Calculated properties

crystal, symmetry, theory, result
RuFeP3, "Pnma, No. 62", r2SCAN+rVV10, crystal density 6.30 g/cm3; decomposition energy ΔEd (compound minus competing phases) 89 meV/atom; crystal binding energy relative to isolated atoms 4.97 eV/atom; density of states at the Fermi level 0.01 per eV per atom
FeTaAs, "Pnma, No. 62", DFT (r2SCAN), crystal density 12.39 g/cm3; decomposition energy ΔEd (compound minus competing phases) 160 meV/atom; density of states at the Fermi level 0.54 per eV per atom